Computed values

- γ-brass Cu₉In₄, strontium dissolved at low concentration: DFT-r2SCAN (remark: it replaces In) solution enthalpy at the solid solubility limit 2.68 eV, volume change 18.3 Å³ per solute atom
- VCrSi₄ (#3): DFT-r2SCAN maximum local magnetic moment 0.92 μB, saturation magnetization 0.15 T, magnitude of the spin polarisation P at the Fermi energy 71 %, energy change from FM to the most stable non-FM ordering 9 meV per magnetic atom
- Ti₂Co₂IrPtZn₂ (#115): DFT-r2SCAN average volume per atom 13.5 Å³ per atom
- TiTaCr₄ (#216), Nb(Ti) center, 1 in 4: PET-MAD-S 1.6 (machine-learned potential) ΔE_sub 0.22 eV
- Ta₂O₅ (#8): DFT-r2SCAN Fröhlich α (electrons) 4.16, electron polaron stabilization energy 329 meV, m*_pol (electron) 8.1 mₑ, dimensionless Fröhlich hole–phonon coupling constant 3.91, E_bind of the hole polaron 305 meV, polaron effective mass mp* (holes) 6.4 mₑ
- Nb₂MoCu (#123): DFT-r2SCAN colour parameter L* 80, a* 2, b* (CIELAB color) 0.00, CIELAB chroma C* 2
- Fm-3m LaS(100) on Fm-3m ZrN(100): r2SCAN+rVV10 interfacial work of separation 0.992 J/m^2, shortest interatomic distance across the interface 2.71 Å, contact potential Vc -0.0927 eV
- Ba₂IrO₆ (#225): DFT-r2SCAN calculated band gap including spin-orbit coupling 0.00 eV